A Caᵢ center in Ca₂Ge₇O₁₆ [P4̄b2] was studied in r²SCAN, against HSE06's band edges, where its defect's deepest level, from the nearer band edge equals 0.50 eV.